Formula, Space group, Theory, Result
Mn2Pd5Pt2, P-1, r2SCAN meta-GGA, E_hull 30 meV atom⁻¹; E_coh 4.60 eV per atom; electronic density of states at the Fermi level N(E_F) 0.81 per eV per atom; bare Sommerfeld coefficient 17.10 mJ/(mol K²); ρ 12.77 g/cm3; heat of formation with spin-orbit effects included -0.337 eV per atom
CuAuGa2O4, P-6m2, r2SCAN meta-GGA, C_V at 50 K 32.0 J/(mol K); C_V at 100 K 69.6 J/(mol K); C_V at 200 K 125.6 J/(mol K); C_V at 298 K 156.0 J/(mol K); C_V at 600 K 186.4 J/(mol K); C_V at 1000 K 194.4 J/(mol K)